{"formula": "NdMgGa", "sg": "P-62m", "xc": "r2SCAN", "remark": "4f moments left out", "total magnetic moment [μB/formula unit]": 0.00}
{"formula": "Sr-åkermanite (MgSr2Si2O7)", "sg": "No. 113", "xc": "r2SCAN", "total magnetic moment [μB/formula unit]": 0.00}
{"formula": "rhombohedral LuKS2", "sg": "No. 166", "xc": "r2SCAN+rVV10", "total magnetic moment [μB/formula unit]": 0.00}
{"formula": "orthorhombic Bi2SnSr2", "sg": "No. 71", "xc": "r2SCAN+rVV10", "total magnetic moment [μB/formula unit]": 0.00}
{"formula": "EuGa2", "sg": "P63/mmc", "xc": "r2SCAN", "total magnetic moment [μB/formula unit]": 7.0}
{"formula": "cubic GaInMn6C2", "sg": "No. 225", "xc": "LDA", "remark": "another spin order may be lower", "total magnetic moment [μB/formula unit]": 12.46}
{"formula": "CsPbBiBr6", "sg": "P312", "xc": "r2SCAN+rVV10", "total magnetic moment [μB/formula unit]": 0.00}
{"formula": "cubic AlCr", "sg": "No. 227", "xc": "PBEsol+SOC", "total magnetic moment [μB/formula unit]": 0.00}
{"formula": "tetragonal TaCrSr2O6", "sg": "No. 87", "xc": "LDA+U", "remark": "not the ground state", "total magnetic moment [μB/formula unit]": 3.0}
{"formula": "tetragonal Ag2CaRbTe4", "sg": "No. 107", "xc": "r2SCAN", "total magnetic moment [μB/formula unit]": 0.00}
{"formula": "rhombohedral SnCu2Br6", "sg": "No. 148", "xc": "optB86b-vdW", "total magnetic moment [μB/formula unit]": 0.00}
{"formula": "hexagonal CdEuSi", "sg": "No. 187", "xc": "r2SCAN", "total magnetic moment [μB/formula unit]": 7.06}
{"formula": "tetragonal CoCu2Sr2O2S2", "sg": "No. 139", "xc": "PBEsol", "remark": "other calculations of this phase find no net moment", "total magnetic moment [μB/formula unit]": 1.85}
{"formula": "monoclinic Nb3NaO8", "sg": "No. 14", "xc": "HSE06", "total magnetic moment [μB/formula unit]": 0.00}
{"formula": "LaOs2Si2", "sg": "I4/mmm", "xc": "r2SCAN+rVV10", "total magnetic moment [μB/formula unit]": 0.00}
{"formula": "orthorhombic GaFeO3", "xc": "r2SCAN+U", "total magnetic moment [μB/formula unit]": 0.00}